Computed values

At the r²SCAN+rVV10 level, the P4_2/mnm ZnF2(100)/R-3m CuGaO2(11-20) interface shows an interfacial work of separation of 1.13 J m⁻², a shortest film–substrate distance of 1.84 Å and a dipole potential step across the interface of 1.91 eV.

According to r²SCAN with HSE06 band edges, a rhenium-on-molybdenum substitution in LiInMo3O8 in P3m1, no. 156 (remark: further charges may be stable) has a PL FWHM (300 K, hole capture, initial charge 0) of 0.46 eV.

At the r²SCAN with HSE06 band edges level, a silicon-on-aluminum substitution in ordered In0.25Al0.75P in P-43m, no. 215 (in the growth that favours it most) shows an energy of formation for net charge +1 with the electron chemical potential at the VBM of -1.11 eV, an energy of formation for net charge 0 with the electron chemical potential at the VBM of 1.22 eV and an energy of formation for net charge -1 with the electron chemical potential at the VBM of 3.91 eV.

At the r²SCAN level, Zn5Ga6Al in C2/m shows a cell volume per atom of 16.4 Å³/atom.

At the r²SCAN+rVV10 level, LaGaSb2 in C222_1, no. 20 shows a theoretical density of 6.80 g/cm³, an energy above the lowest-energy combination of other phases of 36 meV atom⁻¹, a crystal binding energy relative to isolated atoms of 4.02 eV atom⁻¹ and a DOS(E_F) of 0.22 per eV per atom.

According to r²SCAN+U, hexagonal dipotassium hexafluoromanganate has an ab-plane effective electron mass of 6.2 m0.

According to r²SCAN shifted to the HSE06 gap + SOC, Ca3Sb2Te2S4 in R-3m, no. 166 has a refractive index at 589 nm (E ⊥ c) of 4.26 and a refractive index n in the crystallographic c direction at λ = 589 nm of 3.61.

According to GGA-PBEsol, KRb2TeF in P4/mmm, no. 123 has a lowest q = 0 optical phonon frequency ν_opt (minus sign if imaginary) of 50.99 cm-1, an orientationally averaged electronic relative permittivity ε_r,∞ of 3.835, a zero-frequency electronic refractive index (directional average) of 1.958 and a birefringence n_∥ − n_⊥ relative to the optic axis of -0.003.

According to r²SCAN+rVV10 with HSE06 band edges, a polonium monovacancy in GaPoBr in P2_1/c, no. 14 (in the growth that favours it most) (remark: further charges may be stable) has an energy of formation for net charge +2 with the electron chemical potential at the VBM of 0.27 eV, an energy of formation for net charge 0 with the electron chemical potential at the VBM of 1.50 eV and an energy of formation for net charge -2 with the electron chemical potential at the VBM of 4.98 eV.

At the r²SCAN level, La6CoRuSn2 in I4/mmm shows a 450 nm reflectance of 51 %, a 550 nm reflectance of 50 %, a 633 nm reflectance of 49 % and a 650 nm reflectance of 49 %.

At the r²SCAN level, SrSnSe2 in Pmc21 shows a ΔE_f of -1.40 eV atom⁻¹.

At the r²SCAN level, Y3PtGa5 in P-62m, no. 189 shows a ΔE_f of -0.90 eV atom⁻¹.

According to r²SCAN+rVV10, C13H10N2O4 in P-1, no. 2 has a mean atoms-in-molecules (AIM) basin volume for C of 10.2 Å^3, a mean atoms-in-molecules (AIM) basin volume for H of 6.1 Å^3, a mean atoms-in-molecules (AIM) basin volume for O of 15.5 Å^3 and a mean atoms-in-molecules (AIM) basin volume for N of 7.0 Å^3.

According to r²SCAN+D3(BJ), Ta6W6S12SbTe11 in P31m, no. 157 has a lattice parameter along the a axis of 5.781 Å and a lattice constant c of 26.93 Å.

According to r²SCAN, Mn3Ni9Ga4 in P4/mmm has an intraband plasma frequency of 5.65 eV, a root-mean-square Fermi velocity of 6.07 ×10⁵ m/s, a bulk resistivity × electron mean free path of 11.2 ×10⁻¹⁶ Ω m², a lowest free-carrier plasma energy of 5.40 eV, a Drude plasma energy (maximum over directions) of 6.13 eV and a resistivity × MFP along the best axis of 9.03 ×10⁻¹⁶ Ω m².

At the r²SCAN+rVV10 level, ordered Ba3AsI0.5Br1.5 in C2/m, no. 12 shows a resistivity–mean free path product along the worst axis of 41.3 ×10⁻¹⁶ Ω m².

According to r²SCAN, Ti6RuCu5(010) surface in Cmm2, no. 35 (19.6 Å film) has an E_surf of 1.84 J m⁻².

At the r²SCAN+rVV10 level, NiAs-type magnesium selenide in P6_3/mmc, no. 194 shows a theoretical density of 4.21 g/cm³, an energy above the lowest-energy combination of other phases of 13 meV atom⁻¹ and a crystal binding energy relative to isolated atoms of 3.72 eV atom⁻¹. When MgSe (phase not stated) is measured, the cohesive energy is 3.43 eV per atom (heats of formation). When MgSe (rock salt, Fm-3m) is measured, the density is 4.2 g/cm³.

At the r²SCAN level, Zr6Zn5Sn in Immm shows an ε_2^inter(0.5 eV) of 64, an ε_2^inter(0.75 eV) of 47, an ε_2^inter(1 eV) of 35, an ε_2^inter(1.25 eV) of 24, an ε_2^inter(1.5 eV) of 20 and an ε_2^inter(2 eV) of 17.

At the r²SCAN with HSE06 band edges level, a nitrogen-on-oxygen substitution in perovskite calcium metastannate (site 8d at 0.2 0.55 0.7, in the growth that favours it most) shows an energy of formation for net charge +1 with the electron chemical potential at the VBM of 1.64 eV, an energy of formation for net charge 0 with the electron chemical potential at the VBM of 3.21 eV and an energy of formation for net charge -1 with the electron chemical potential at the VBM of 5.83 eV.

According to r²SCAN + SOC, holes in MoP2 in Cmc21 (remark: The undoped crystal's own electrons and holes change the coefficient by 10 μV/K or more up to 10²¹ per cm³ at 300 K, up to 10²¹ at 600 K and up to 10²¹ at 900 K, and the second set's often at heavier doping and lower temperature too. Those values, of which some even have their sign reversed, hang on the overlap, and on giving electrons and holes the same relaxation time. r2SCAN can close a real gap. HSE06 gives these bands no gap) has a S (600 K, doping 1e+18 cm⁻³) of 0 μV K⁻¹, a S (600 K, doping 1e+19 cm⁻³) of 0 μV K⁻¹, a S (600 K, doping 1e+20 cm⁻³) of 0 μV K⁻¹ and a S (600 K, doping 1e+21 cm⁻³) of 1 μV K⁻¹.

At the r²SCAN+rVV10 level, Ta(110) on AlF3(01−12) (rhombohedral trifluoride structure) (remark: this method failed a lab check: a work of adhesion's change between two substrates) shows an interfacial work of separation of 1.00 J m⁻², a work of adhesion W_ad (at most 2γ_metal) of 1.00 J m⁻² and a θ_c of 130 deg.

According to GGA-PBEsol, BaZn3Ga in I4mm, no. 107 has a bulk modulus K of 53 GPa.

According to r²SCAN + SOC, RbGaHfSe3 in P2_1/m, no. 11 has a valence-band spin-splitting energy of 0.00 meV, a k-linear spin-splitting coefficient of the valence band of 0.00 eV Å, a conduction-electron spin splitting of 0.00 meV and a conduction-band spin-splitting constant α of 0.00 eV Å.

At the r²SCAN + SOC level, Ba2Mg2Sb3 in C2/m, no. 12 (remark: The undoped crystal's own electrons and holes change the coefficient by 10 μV/K or more up to 10¹⁸ per cm³ at 600 K and up to 10¹⁹ at 900 K, and the second set's often at heavier doping and lower temperature too. Those values hang on the gap, and on giving electrons and holes the same relaxation time. r2SCAN usually makes a gap too narrow. HSE06 gives these bands a gap of 0.68 eV) shows a ratio of electrical conductivity to relaxation time at 300 K without doping of 0.00038 ×10¹⁸ per Ω m s, a ratio of electrical conductivity to relaxation time at 600 K without doping of 0.081 ×10¹⁸ per Ω m s and a ratio of electrical conductivity to relaxation time at 900 K without doping of 0.54 ×10¹⁸ per Ω m s.

At the r²SCAN level, KBaHgSb in F-43m, no. 216 shows a computed band-gap energy of 1.11 eV.

According to r²SCAN+rVV10 with HSE06 band edges, Pmc21 AlGaN2(100) [wurtzite (11-20)] on P-43m Cu3NbS4(110) has an E_v(film) - E_v(substrate) of -0.73 eV and an E_c(film) - E_c(substrate) of 1.08 eV.

At the r²SCAN level, MgCu5 in P6/mmm, no. 191 shows a ΔE_f of 0.00 eV atom⁻¹.

According to PET-OMat-S (machine-learned potential), Zr2BTe in R-3m, no. 166 has a lowest q = 0 optical phonon frequency ν_opt (minus sign if imaginary) of 119.3 cm-1.

At the r²SCAN level, Y2NiCu3Al4 in P-4m2, no. 115 shows an unscreened Drude ħω_p of 5.37 eV, a minimum unscreened plasma energy over polarizations of 4.72 eV, a lowest plasmon excitation energy of 14.18 eV, a −Re(ε)/Im(ε) at a wavelength of 633 nm of 0.97, an opaque-surface solar absorptance α_sol of 34 % and a daylight transmittance of a 10 nm film of 45 %.

According to r²SCAN, AlH3 (aluminum trihydride) in Cmcm, no. 63 (at 600 K) has a cubic-to-harmonic force ratio in percent at classical thermal displacements of 27, a percentage of the inverse lifetime of heat-carrying phonons due to four-phonon collisions of 12 and a percentage of κ_lat carried by phonon coherences of 6.

According to r²SCAN+rVV10 with HSE06 band edges, a carbon-on-antimony substitution in K2AgSb in Cmcm, no. 63 has a (+/0) thermodynamic transition level above the valence band edge of 0.48 eV, a (+/0) thermodynamic transition level below the conduction band edge of 1.22 eV, a (0/-) thermodynamic transition level above the valence band edge of 1.36 eV and a (0/-) thermodynamic transition level below the conduction band edge of 0.34 eV.